DFT results

HB3O5 (P21) / r²SCAN / average volume per atom: 6.9 Å^3/atom